With r2SCAN, we obtain for marcasite-type FeSe2 (Pnnm) an electron mass (along b) of 1.2 m_e, an electron mass (along a) of 1.6 m_e and an electron mass (along c) of 2.2 m_e.